DFT results

1. Ti$_2$CCl$_2$ (No. 166): r²SCAN+rVV10 energy above hull 0.0 meV/atom, cohesive energy 5.70 eV/atom, states at Fermi level 0.31 per eV per atom, unenhanced Sommerfeld coefficient 3.65 mJ/(mol K²), density 3.84 g/cm³
2. Cr$_3$Te$_2$S$_2$ (No. 12): r²SCAN energy above hull 14 meV/atom, cohesive energy 3.71 eV/atom, states at Fermi level 0.31 per eV per atom, unenhanced Sommerfeld coefficient 5.18 mJ/(mol K²), density 5.23 g/cm³, formation energy with spin-orbit coupling -0.722 eV/atom
3. MgNiSi$_2$ (No. 63): r²SCAN energy above hull 64 meV/atom, cohesive energy 4.20 eV/atom, states at Fermi level 0.27 per eV per atom, unenhanced Sommerfeld coefficient 2.56 mJ/(mol K²), density 4.17 g/cm³
4. FeCoB$_2$ (No. 11): r²SCAN energy above hull 39 meV/atom, states at Fermi level 0.46 per eV per atom, unenhanced Sommerfeld coefficient 4.28 mJ/(mol K²), density 7.24 g/cm³
5. Mn$_3$Ni$_{12}$Sn (No. 123): r²SCAN energy above hull 12 meV/atom, cohesive energy 4.47 eV/atom, states at Fermi level 0.54 per eV per atom, unenhanced Sommerfeld coefficient 20.5 mJ/(mol K²), density 8.88 g/cm³, formation energy with spin-orbit coupling -0.173 eV/atom
6. MnNiAs2 (Pmn21): r²SCAN energy above hull 57 meV/atom, cohesive energy 3.73 eV/atom, states at Fermi level 0.44 per eV per atom, unenhanced Sommerfeld coefficient 4.12 mJ/(mol K²), density 7.07 g/cm³
7. Ca$_2$YAl$_9$ (No. 166): r²SCAN energy above hull 33 meV/atom, cohesive energy 3.69 eV/atom, states at Fermi level 0.46 per eV per atom, unenhanced Sommerfeld coefficient 13.2 mJ/(mol K²), density 2.86 g/cm³
8. Y$_3$In$_4$ (No. 148): r²SCAN energy above hull 37 meV/atom, cohesive energy 3.72 eV/atom, states at Fermi level 0.67 per eV per atom, unenhanced Sommerfeld coefficient 10.99 mJ/(mol K²), density 6.58 g/cm³
9. AgMnSnTe$_3$ (No. 11): r²SCAN+rVV10 energy above hull 87 meV/atom, cohesive energy 3.18 eV/atom, states at Fermi level 0.25 per eV per atom, unenhanced Sommerfeld coefficient 3.48 mJ/(mol K²), density 6.69 g/cm³, formation energy with spin-orbit coupling -0.234 eV/atom
10. GaBi (No. 11): r²SCAN+rVV10 energy above hull 126 meV/atom, cohesive energy 2.66 eV/atom, states at Fermi level 0.42 per eV per atom, unenhanced Sommerfeld coefficient 1.96 mJ/(mol K²), density 8.89 g/cm³, formation energy with spin-orbit coupling 0.124 eV/atom
11. CaLaZnAl (No. 216): r²SCAN energy above hull 40 meV/atom, cohesive energy 3.10 eV/atom, states at Fermi level 0.41 per eV per atom, unenhanced Sommerfeld coefficient 3.84 mJ/(mol K²), density 4.27 g/cm³
12. BaMg$_4$In$_2$ (No. 136): r²SCAN energy above hull 37 meV/atom, cohesive energy 2.22 eV/atom, states at Fermi level 0.61 per eV per atom, unenhanced Sommerfeld coefficient 10.01 mJ/(mol K²), density 3.99 g/cm³
13. YNiAl (No. 62): r²SCAN energy above hull 0.0 meV/atom, cohesive energy 4.72 eV/atom, states at Fermi level 0.50 per eV per atom, unenhanced Sommerfeld coefficient 3.51 mJ/(mol K²), density 5.36 g/cm³
14. IrOF$_2$ (No. 29): r²SCAN+rVV10 energy above hull 43 meV/atom, cohesive energy 4.38 eV/atom, states at Fermi level 0.37 per eV per atom, unenhanced Sommerfeld coefficient 3.44 mJ/(mol K²), density 9.09 g/cm³, formation energy with spin-orbit coupling -1.359 eV/atom
15. Y$_2$Rh$_9$B$_6$ (No. 191): r²SCAN energy above hull 0.0 meV/atom, cohesive energy 6.25 eV/atom, states at Fermi level 0.18 per eV per atom, unenhanced Sommerfeld coefficient 7.1 mJ/(mol K²), density 8.48 g/cm³
16. Na$_4$LiCe$_3$S$_8$ (No. 166): r²SCAN energy above hull 20 meV/atom, cohesive energy 4.44 eV/atom, states at Fermi level 0.86 per eV per atom, unenhanced Sommerfeld coefficient 32.5 mJ/(mol K²), density 3.47 g/cm³
17. Y$_5$Mg$_4$ (No. 193): r²SCAN energy above hull 97 meV/atom, cohesive energy 3.05 eV/atom, states at Fermi level 1.17 per eV per atom, unenhanced Sommerfeld coefficient 24.84 mJ/(mol K²), density 3.44 g/cm³
18. Cu2SeBr3 (C2/m): r²SCAN+rVV10 energy above hull 90 meV/atom, cohesive energy 2.84 eV/atom, states at Fermi level 0.43 per eV per atom, unenhanced Sommerfeld coefficient 6.12 mJ/(mol K²), density 4.66 g/cm³
19. Ca$_3$Mg$_7$Cu$_2$ (No. 166): r²SCAN energy above hull 58 meV/atom, cohesive energy 2.24 eV/atom, states at Fermi level 0.58 per eV per atom, unenhanced Sommerfeld coefficient 16.3 mJ/(mol K²), density 2.34 g/cm³
20. Zr$_2$NiGe$_2$ (No. 12): r²SCAN energy above hull 18 meV/atom, cohesive energy 5.60 eV/atom, states at Fermi level 0.58 per eV per atom, unenhanced Sommerfeld coefficient 6.80 mJ/(mol K²), density 7.62 g/cm³
21. YMg$_3$Ni (No. 11): r²SCAN energy above hull 22 meV/atom, cohesive energy 2.93 eV/atom, states at Fermi level 0.42 per eV per atom, unenhanced Sommerfeld coefficient 4.90 mJ/(mol K²), density 3.45 g/cm³
22. Fe$_3$Co (No. 129): r²SCAN energy above hull 55 meV/atom, cohesive energy 4.76 eV/atom, states at Fermi level 0.45 per eV per atom, unenhanced Sommerfeld coefficient 4.20 mJ/(mol K²), density 8.14 g/cm³
23. L12 NaPb$_3$: r²SCAN energy above hull 0.0 meV/atom, cohesive energy 2.54 eV/atom, states at Fermi level 0.63 per eV per atom, unenhanced Sommerfeld coefficient 5.88 mJ/(mol K²), density 9.13 g/cm³, formation energy with spin-orbit coupling -0.182 eV/atom
24. La$_4$SbP$_2$O (No. 63): r²SCAN+rVV10 energy above hull 24 meV/atom, cohesive energy 5.79 eV/atom, states at Fermi level 0.42 per eV per atom, unenhanced Sommerfeld coefficient 8.00 mJ/(mol K²), density 5.65 g/cm³, formation energy with spin-orbit coupling -2.080 eV/atom
25. MgPt$_5$Te (No. 123): r²SCAN energy above hull 33 meV/atom, cohesive energy 5.07 eV/atom, states at Fermi level 0.18 per eV per atom, unenhanced Sommerfeld coefficient 2.94 mJ/(mol K²), density 15.68 g/cm³, formation energy with spin-orbit coupling -0.395 eV/atom
26. Sr3Au3Zn2 (Cmcm): r²SCAN energy above hull 15 meV/atom, cohesive energy 2.98 eV/atom, states at Fermi level 0.54 per eV per atom, unenhanced Sommerfeld coefficient 10.24 mJ/(mol K²), density 8.07 g/cm³, formation energy with spin-orbit coupling -0.661 eV/atom
27. Cu2Au2Ga (C2/c): r²SCAN energy above hull 21 meV/atom, cohesive energy 3.59 eV/atom, states at Fermi level 0.26 per eV per atom, unenhanced Sommerfeld coefficient 3.10 mJ/(mol K²), density 13.41 g/cm³, formation energy with spin-orbit coupling -0.105 eV/atom
28. RhPd2Cu9 (P4/mmm): r²SCAN energy above hull 18 meV/atom, cohesive energy 4.11 eV/atom, states at Fermi level 0.51 per eV per atom, unenhanced Sommerfeld coefficient 14.5 mJ/(mol K²), density 9.98 g/cm³
29. β-Au$_2$CuAl: r²SCAN energy above hull 0.0 meV/atom, cohesive energy 3.84 eV/atom, states at Fermi level 0.25 per eV per atom, unenhanced Sommerfeld coefficient 2.36 mJ/(mol K²), density 13.31 g/cm³, formation energy with spin-orbit coupling -0.278 eV/atom
30. Ti$_4$V$_2$Al$_3$C$_3$ (No. 15): r²SCAN energy above hull 0.0 meV/atom, cohesive energy 5.87 eV/atom, states at Fermi level 0.45 per eV per atom, unenhanced Sommerfeld coefficient 12.6 mJ/(mol K²), density 4.34 g/cm³
31. NbMo (Pm-3m): r²SCAN energy above hull 0.0 meV/atom, cohesive energy 6.16 eV/atom, states at Fermi level 0.55 per eV per atom, unenhanced Sommerfeld coefficient 2.58 mJ/(mol K²), density 9.40 g/cm³ [expt.: Nb0.5Mo0.5 (alloy, bcc, Im-3m): Sommerfeld coefficient 2.01 mJ/(mol K²)]
32. Sc6Co5 (Immm): r²SCAN energy above hull 60 meV/atom, cohesive energy 4.55 eV/atom, states at Fermi level 0.38 per eV per atom, unenhanced Sommerfeld coefficient 9.8 mJ/(mol K²), density 5.13 g/cm³